{"formula": "NbBa2YO6", "sg": "P4/mmm", "xc": "DFT-PBE", "unit cell volume (10 atoms) [Å³]": 155.4, "volume per atom [Å³]": 15.54}
{"formula": "spinel Ga2CdO4", "sg": "Fd-3m", "xc": "GFN1-xTB (tight binding)", "unit cell volume [Å³]": 688.4, "number of atoms in the cell": 56, "volume per atom [Å³]": 12.29}
{"formula": "seligmannite (CuPbAsS3)", "xc": "AM05", "unit cell volume (24 atoms) [Å³]": 539.3, "volume per atom [Å³]": 22.47}
{"formula": "RbBrF6", "sg": "R-3m", "xc": "PET-OMat-S (machine-learned potential)", "unit cell volume (hexagonal axes, Z = 3) [Å³]": 429.6}
{"formula": "MgO", "sg": "I-43m", "xc": "r2SCAN0", "unit cell volume (Z = 8) [Å³]": 147.0, "volume per atom [Å³]": 9.190}
{"formula": "Ge3Zr2TiO9", "sg": "Amm2", "xc": "SevenNet-0 (machine-learned potential)", "unit cell volume [Å³]": 416.6, "number of atoms in the cell": 30, "volume per atom [Å³]": 13.89}
{"formula": "GaN", "sg": "P63/mmc", "xc": "DFT (LDA)", "unit cell volume (Z = 2) [Å³]": 58.47, "volume per atom [Å³]": 14.62}
{"formula": "Sn8In4Cu2AuPd", "sg": "C2/m", "xc": "DFT-PBEsol", "unit cell volume [Å³]": 763.2, "number of formula units Z": 2}
{"formula": "KAsSe2", "sg": "Ama2", "xc": "DFT-r2SCAN", "unit cell volume (Z = 4) [Å³]": 558.9}
{"formula": "CdCs2Te4", "sg": "I-42d", "xc": "r2SCAN+rVV10", "unit cell volume [Å³]": 1273, "number of formula units Z": 4}
{"formula": "NbP", "sg": "P-6m2", "xc": "DFT-r2SCAN", "unit cell volume (Z = 1) [Å³]": 31.96}
{"formula": "Pb3Hf5", "sg": "P63/mcm", "xc": "DFT-r2SCAN", "unit cell volume [Å³]": 363.2, "number of formula units Z": 2, "volume per atom [Å³]": 22.70}